DFT results

formula & symmetry & case & functional & remark & result & experiment \\
\hline
Br$_2$Cu & C2/m & - & r2SCAN+rVV10 and HSE06 & - & electronic contribution to the dielectric constant 4.80; phonon contribution to the static permittivity 2.26; refractive index (RI) 2.19; linear birefringence 0.758; below-gap reflectance 0.139; electronic polarizability 10.0 Å³ per formula unit & - \\
C$_{18}$H$_{28}$FeN$_{14}$O$_2$Se$_2$ & P$\bar{1}$ & - & hybrid DFT (HSE06) & - & electronic contribution to the dielectric constant 2.90; refractive index (RI) 1.70; linear birefringence 0.160; below-gap reflectance 0.067; electronic polarizability 57.4 Å³ per formula unit & - \\
CsFeO$_2$ & Fd$\bar{3}$m & - & r2SCAN+U and HSE06 & has imaginary modes & electronic contribution to the dielectric constant 3.72; refractive index (RI) 1.93; linear birefringence 0.000; below-gap reflectance 0.100; electronic polarizability 8.83 Å³ per formula unit; wavenumber of the highest-lying longitudinal polar phonon 815 cm-1 & - \\
KO$_3$Sb & R$\bar{3}$ & - & hybrid DFT (HSE06) & - & electronic contribution to the dielectric constant 2.93; refractive index (RI) 1.71; linear birefringence 0.158; below-gap reflectance 0.069; electronic polarizability 7.20 Å³ per formula unit & - \\
CuGaO2 & Pna21 & - & DFT (r2SCAN) & - & electronic contribution to the dielectric constant 5.69; phonon contribution to the static permittivity 6.37; refractive index (RI) 2.38; linear birefringence 0.089; below-gap reflectance 0.167; electronic polarizability 6.94 Å³ per formula unit & - \\
Fe$_5$Na$_3$O$_9$ & C2/c & - & r2SCAN+U and HSE06 & - & electronic contribution to the dielectric constant 3.92; phonon contribution to the static permittivity 6.01; refractive index (RI) 1.98; linear birefringence 0.156; below-gap reflectance 0.108; electronic polarizability 25.3 Å³ per formula unit & - \\
As$_2$BaMn$_2$ & I4/mmm & - & r2SCAN and PBEsol+U & - & electronic contribution to the dielectric constant 11.9; phonon contribution to the static permittivity 10.5; refractive index (RI) 3.45; linear birefringence 0.064; below-gap reflectance 0.303; electronic polarizability 21.9 Å³ per formula unit & - \\
RbGaCl4 & Pnma & - & r2SCAN and r2SCAN+rVV10 & has imaginary modes & electronic contribution to the dielectric constant 2.56; refractive index (RI) 1.60; linear birefringence 0.007; below-gap reflectance 0.053; electronic polarizability 14.4 Å³ per formula unit; wavenumber of the highest-lying longitudinal polar phonon 410 cm-1 & - \\
F$_2$Fe$_3$O$_2$ & Pmma & - & hybrid DFT (HSE06) & - & electronic contribution to the dielectric constant 3.47; refractive index (RI) 1.86; linear birefringence 0.108; below-gap reflectance 0.091; electronic polarizability 9.05 Å³ per formula unit & - \\
double perovskite GdO$_6$SbSr$_2$ & - & - & r2SCAN and HSE06 & - & electronic contribution to the dielectric constant 3.63; phonon contribution to the static permittivity 13.4; refractive index (RI) 1.90; linear birefringence 0.008; below-gap reflectance 0.097; electronic polarizability 16.0 Å³ per formula unit & - \\
CrF$_6$Rb$_2$ & Fm$\bar{3}$m & - & hybrid DFT (HSE06) & - & electronic contribution to the dielectric constant 2.11; refractive index (RI) 1.45; linear birefringence 0.000; below-gap reflectance 0.034; electronic polarizability 9.86 Å³ per formula unit & - \\
LaBi5O9 & Cm & - & r2SCAN and r2SCAN+rVV10 & has imaginary modes & electronic contribution to the dielectric constant 6.05; refractive index (RI) 2.46; linear birefringence 0.075; below-gap reflectance 0.178; electronic polarizability 36.9 Å³ per formula unit; wavenumber of the highest-lying longitudinal polar phonon 625 cm-1 & - \\
Ba$_2$BiO$_6$Yb & R$\bar{3}$ & - & r2SCAN and PBEsol+U & - & electronic contribution to the dielectric constant 5.06; phonon contribution to the static permittivity 18.4; refractive index (RI) 2.25; linear birefringence 0.020; below-gap reflectance 0.148; electronic polarizability 21.4 Å³ per formula unit & - \\
NaCl-type CaSe & - & geometry: r2SCAN-rVV10 & DFT (r2SCAN) & - & electronic contribution to the dielectric constant 5.11 & electronic permittivity 5.04 (rock-salt) \\
AgF$_6$IrNi & P$\bar{3}$1c & - & r2SCAN+U and HSE06 & - & electronic contribution to the dielectric constant 2.57; phonon contribution to the static permittivity 2.26; refractive index (RI) 1.60; linear birefringence 0.079; below-gap reflectance 0.053; electronic polarizability 10.4 Å³ per formula unit & - \\
CrIrO$_8$Sc$_2$ & Cmmm & - & hybrid DFT (HSE06) & - & electronic contribution to the dielectric constant 8.39; refractive index (RI) 2.90; linear birefringence 1.063; below-gap reflectance 0.237; electronic polarizability 22.5 Å³ per formula unit & - \\
Ba$_3$CaO$_6$Sn$_2$ & P$\bar{3}$m1 & - & DFT (r2SCAN) & has imaginary modes & electronic contribution to the dielectric constant 4.52; refractive index (RI) 2.13; linear birefringence 0.052; below-gap reflectance 0.130; electronic polarizability 29.5 Å³ per formula unit; wavenumber of the highest-lying longitudinal polar phonon 670 cm-1 & - \\
O$_8$S$_2$SrZn & R$\bar{3}$ & - & DFT (r2SCAN) & - & electronic contribution to the dielectric constant 2.83; phonon contribution to the static permittivity 6.66; refractive index (RI) 1.68; linear birefringence 0.019; below-gap reflectance 0.065; electronic polarizability 12.7 Å³ per formula unit & - \\
MoS$_4$Se$_2$W$_2$ & P3m1 & - & r2SCAN and r2SCAN+rVV10 & - & electronic contribution to the dielectric constant 10.9; phonon contribution to the static permittivity 0.12; refractive index (RI) 3.30; linear birefringence 1.457; below-gap reflectance 0.286; electronic polarizability 32.1 Å³ per formula unit & - \\
HfS$_2$ & R$\bar{3}$m & - & hybrid DFT (HSE06) & - & electronic contribution to the dielectric constant 6.77; refractive index (RI) 2.60; linear birefringence 0.719; below-gap reflectance 0.198; electronic polarizability 10.7 Å³ per formula unit & HfS2 (CdI2 type, P-3m1): electronic permittivity 6.2 (in the basal plane, 298 K, infrared reflectance); HfS2 (P-3m1): refractive index 2.49 \\
Li$_2$O$_5$Si$_2$ & Pbcn & - & hybrid DFT (HSE06) & - & electronic contribution to the dielectric constant 2.41; refractive index (RI) 1.55; linear birefringence 0.021; below-gap reflectance 0.047; electronic polarizability 7.56 Å³ per formula unit & Li2O5Si2 (phase not stated): refractive index 1.55 (approximate) \\
CaH$_{12}$O$_{12}$P$_6$Sn & R$\bar{3}$ & - & hybrid DFT (HSE06) & - & electronic contribution to the dielectric constant 2.50; refractive index (RI) 1.58; linear birefringence 0.032; below-gap reflectance 0.051; electronic polarizability 30.3 Å³ per formula unit & - \\
LaMgO$_6$RuSr & Pc & - & hybrid DFT (HSE06) & - & electronic contribution to the dielectric constant 4.87; refractive index (RI) 2.21; linear birefringence 0.023; below-gap reflectance 0.141; electronic polarizability 16.5 Å³ per formula unit & - \\
GeO$_6$Se$_2$ & Pa$\bar{3}$ & - & hybrid DFT (HSE06) & - & electronic contribution to the dielectric constant 3.37; refractive index (RI) 1.84; linear birefringence 0.000; below-gap reflectance 0.087; electronic polarizability 12.5 Å³ per formula unit & - \\
HfS$_6$Te$_2$ & C2/m & - & hybrid DFT (HSE06) & - & electronic contribution to the dielectric constant 11.1; refractive index (RI) 3.33; linear birefringence 1.543; below-gap reflectance 0.289; electronic polarizability 40.3 Å³ per formula unit & - \\
O$_6$SbSr$_2$Y & P2$_1$/c & - & hybrid DFT (HSE06) & - & electronic contribution to the dielectric constant 3.56; refractive index (RI) 1.89; linear birefringence 0.008; below-gap reflectance 0.094; electronic polarizability 15.5 Å³ per formula unit & - \\
AuCrO$_4$ & P2$_1$/m & - & hybrid DFT (HSE06) & - & electronic contribution to the dielectric constant 10.4; refractive index (RI) 3.23; linear birefringence 2.326; below-gap reflectance 0.278; electronic polarizability 15.8 Å³ per formula unit & - \\
P & P$\bar{3}$m1 & - & hybrid DFT (HSE06) & - & electronic contribution to the dielectric constant 8.41; refractive index (RI) 2.90; linear birefringence 0.977; below-gap reflectance 0.237; electronic polarizability 3.66 Å³ per formula unit & P (black phosphorus, Cmce): size of the birefringence 0.245 (at 520 nm); P (white, I-43m): refractive index 2.144 (at 589 nm, 298 K) \\
CoF$_6$Pt & R$\bar{3}$ & - & r2SCAN+U and HSE06 & - & electronic contribution to the dielectric constant 2.96; phonon contribution to the static permittivity 1.81; refractive index (RI) 1.72; linear birefringence 0.043; below-gap reflectance 0.070; electronic polarizability 9.31 Å³ per formula unit & - \\
CsGdCdSe3 & Cmcm & - & hybrid DFT (HSE06) & - & electronic contribution to the dielectric constant 5.01; refractive index (RI) 2.24; linear birefringence 0.306; below-gap reflectance 0.146; electronic polarizability 25.7 Å³ per formula unit & - \\
Ba3Fe3TaSi2O14 & P321 & - & r2SCAN+U and HSE06 & - & electronic contribution to the dielectric constant 3.53; phonon contribution to the static permittivity 9.93; refractive index (RI) 1.88; linear birefringence 0.074; below-gap reflectance 0.093; electronic polarizability 36.5 Å³ per formula unit & - \\
tetragonal AuBr$_3$Cs perovskite & - & - & r2SCAN and r2SCAN+rVV10 & - & electronic contribution to the dielectric constant 12.5; phonon contribution to the static permittivity 4.14; refractive index (RI) 3.54; linear birefringence 2.031; below-gap reflectance 0.313; electronic polarizability 31.4 Å³ per formula unit & - \\